Task: estimate the DFT (PBEsol) result for Fe$_{3}$Ni$_{8}$ (C2/m).
Answer: ΔH$_{f}$ -0.06 eV atom⁻¹